Calculated properties

CsPrS2 (space group P63/mmc) / r²SCAN+rVV10 and r²SCAN / wavenumber of the most intense infrared band: 166 cm^-1 / integrated intensity of the strongest infrared absorption band: 1232 km/mol / total IR intensity: 1568 km/mol / highest infrared-active longitudinal optical mode frequency: 281 cm^-1
CdC₂O₄·3H₂O (space group No. 2) / r²SCAN+rVV10 and r²SCAN / wavenumber of the most intense infrared band: 3253 cm^-1 / integrated intensity of the strongest infrared absorption band: 3778 km/mol / total IR intensity: 13029 km/mol / highest infrared-active longitudinal optical mode frequency: 3674 cm^-1